First-principles data

r2SCAN+rVV10 predicts that Ba2RhPtBi4 (Amm2) has an EFG V$_{zz}$ (Rh) of 0.61 ×10²¹ V/m².
r²SCAN gives Mg$_{2}$Sn$_{9}$O$_{13}$ (C2/m) an EFG V$_{zz}$ (Mg) of 0.94 ×10²¹ V/m², a quadrupole asymmetry parameter for magnesium of 0.77, a Mg quadrupolar coupling magnitude of 4.52 MHz and a highest Mg NQR frequency of 1.24 MHz.
r²SCAN gives La$_{2}$Ir$_{5}$Ge$_{3}$ (Ibam) an EFG V$_{zz}$ (La) of 7.79 ×10²¹ V/m², a quadrupole asymmetry parameter for lanthanum of 0.39, a La quadrupolar coupling magnitude of 38.8 MHz and a highest La NQR frequency of 8.19 MHz.
r2SCAN+U predicts that Tb$_{2}$Co(SO$_{4}$)$_{2}$(TeO$_{3}$)$_{2}$ (P-1) has an EFG V$_{zz}$ (S) of 1.87 ×10²¹ V/m², a quadrupole asymmetry parameter for sulfur of 0.63, a S quadrupolar coupling magnitude of 3.14 MHz and a highest S NQR frequency of 1.67 MHz.
r²SCAN predicts that BiGaRh$_{2}$S$_{6}$ (P2$_{1}$/m) has an EFG V$_{zz}$ (Bi) of -41.3 ×10²¹ V/m², a quadrupole asymmetry parameter for bismuth of 0.91, a Bi quadrupolar coupling magnitude of 422 MHz, a highest Bi NQR frequency of 65.3 MHz, an EFG V$_{zz}$ (Ga) of -5.48 ×10²¹ V/m² and a quadrupole asymmetry parameter for gallium of 0.91.
r2SCAN+rVV10 predicts that Tl$_{2}$PbPo$_{2}$ (R-3m) has an EFG V$_{zz}$ (Tl) of 1.34 ×10²¹ V/m², a quadrupole asymmetry parameter for thallium of 0.37, an EFG V$_{zz}$ (Pb) of -0.56 ×10²¹ V/m², a quadrupole asymmetry parameter for lead of 0.75, an EFG V$_{zz}$ (Po) of -13.7 ×10²¹ V/m² and a quadrupole asymmetry parameter for polonium of 0.04.
r²SCAN predicts that RbIrPbH$_{6}$ (P3m1) has an EFG V$_{zz}$ (Rb) of 0.54 ×10²¹ V/m², a quadrupole asymmetry parameter for rubidium of 0.00, a Rb quadrupolar coupling magnitude of 1.74 MHz, a highest Rb NQR frequency of 0.870 MHz and a quadrupole asymmetry parameter for lead of 0.00.
r²SCAN gives chalcopyrite TlCuS$_{2}$ an EFG V$_{zz}$ (S) of -7.97 ×10²¹ V/m², a quadrupole asymmetry parameter for sulfur of 0.46, a S quadrupolar coupling magnitude of 13.4 MHz and a highest S NQR frequency of 6.93 MHz.
r²SCAN predicts that Mg2ZrIn5 (I4/mmm) has an EFG V$_{zz}$ (Mg) of 0.92 ×10²¹ V/m², a quadrupole asymmetry parameter for magnesium of 0.74, a Mg quadrupolar coupling magnitude of 4.43 MHz, a highest Mg NQR frequency of 1.22 MHz, an EFG V$_{zz}$ (Zr) of -1.82 ×10²¹ V/m² and a quadrupole asymmetry parameter for zirconium of 0.00.
r²SCAN predicts that YRhSi$_{3}$ (Cmmm) has an EFG V$_{zz}$ (Y) of 3.40 ×10²¹ V/m², a quadrupole asymmetry parameter for yttrium of 0.20, an EFG V$_{zz}$ (Rh) of -6.49 ×10²¹ V/m² and a quadrupole asymmetry parameter for rhodium of 0.13.
r²SCAN predicts that NiZn$_{2}$ (P4/mmm) has an EFG V$_{zz}$ (Ni) of -2.47 ×10²¹ V/m², a quadrupole asymmetry parameter for nickel of 0.00, a Ni quadrupolar coupling magnitude of 9.66 MHz, a highest Ni NQR frequency of 4.83 MHz, an EFG V$_{zz}$ (Zn) of 10.2 ×10²¹ V/m² and a quadrupole asymmetry parameter for zinc of 0.56.
r2SCAN+rVV10 gives ordered Y$_{2}$Te$_{2.5}$Se$_{0.5}$ (C2/m) an EFG V$_{zz}$ (Se) of -3.10 ×10²¹ V/m² and a quadrupole asymmetry parameter for selenium of 0.36.